{"compound": "potassium lithium bismuth antimonide (K2Li4BiSb)", "space_group": "Pmm2", "method": "HSE06", "calculated Eg (direct) [eV]": 1.15, "calculated SOC-corrected band gap [eV]": 0.94, "calculated spin-orbit-corrected direct band-gap energy [eV]": 0.94}
{"compound": "CuS2BrO8", "space_group": "C2/m", "method": "HSE06", "calculated Eg (direct) [eV]": 1.01}
{"compound": "C14H13N3", "space_group": "P-1", "method": "HSE06", "calculated Eg (direct) [eV]": 3.26, "calculated SOC-corrected band gap [eV]": 3.25}
{"compound": "rubidium titanium bromide (RbTiBr3)", "space_group": "P-1", "method": "HSE06", "calculated Eg (direct) [eV]": 2.72}
{"compound": "InGeO3", "space_group": "P-31m", "method": "HSE06", "calculated Eg (direct) [eV]": 3.11, "calculated SOC-corrected band gap [eV]": 2.80}